Formula  Space group  Functional  Unit-cell volume (3 atoms) [Å³]
BaSi₂ (barium silicide)  P6/mmm  vdW-DF  81.37